| compound | symmetry | functional | splitting of the top two valence bands [eV] |
|---|---|---|---|
| Be$_4$LiP$_3$ | R$\bar{3}$m, rhombohedral | r²SCAN | 0.00 |
| NaO$_{12}$P$_4$Y | P2$_1$/c, monoclinic | r²SCAN | 0.00 |
| C$_{16}$H$_{14}$Cl$_2$Mo$_2$N$_6$O$_5$ | P$\bar{1}$, triclinic | r²SCAN+rVV10 | 0.06 |
| matlockite-type BaBrF | - | r²SCAN+rVV10 | 0.00 |
| gamma-Ag2WO4 | Fd-3m | r²SCAN | 0.00 |
| Li$_5$N$_3$Si | C2/c, monoclinic | r²SCAN | 0.04 |
| C$_6$H$_4$CuNO$_2$ | Fdd2, orthorhombic | r²SCAN+rVV10 | 0.00 |
| Ca$_2$HfS$_5$Zn | Cmc2$_1$, orthorhombic | r²SCAN | 0.11 |
| Cd$_2$Mg$_2$Se$_3$Te | C2, monoclinic | r²SCAN+rVV10 | 0.00 |
| Fr2NaTmCl6 | Fm-3m | r²SCAN+rVV10 | 0.00 |
| monoclinic Ca$_2$Nb$_2$O$_7$ | - | r²SCAN | 0.00 |
| IO$_9$PrV$_2$ | Pbcm, orthorhombic | r²SCAN | 0.00 |
| Br$_7$Na$_2$RbSn$_2$ | Imm2, orthorhombic | r²SCAN+rVV10 | 0.39 |
| F$_6$H$_6$HfO$_2$ | P$\bar{3}$m1, trigonal | r²SCAN+rVV10 | 0.00 |
| Tl2SrCdCl6 | R-3 | r²SCAN+rVV10 | 0.00 |
| TlGaBr4 | P21/c | r²SCAN+rVV10 | 0.00 |
| MoO$_3$ | P4/nmm, tetragonal | r²SCAN | 0.66 |
| BiIrTi | F$\bar{4}$3m, cubic | r²SCAN | 0.00 |
| KO$_3$Sb | Fd$\bar{3}$m, cubic | r²SCAN | 0.00 |
| Br$_6$HgScTl | P312, trigonal | r²SCAN+rVV10 | 0.53 |
| C$_{18}$H$_8$F$_6$N$_2$ | P2$_1$/c, monoclinic | r²SCAN+rVV10 | 0.00 |
| AsCs$_2$Te$_3$ | P2$_1$/c, monoclinic | r²SCAN+rVV10 | 0.08 |
| B$_2$ClLaO$_4$ | P$\bar{1}$, triclinic | r²SCAN | 0.33 |
| As$_2$Pr | P2$_1$/c, monoclinic | r²SCAN | 0.66 |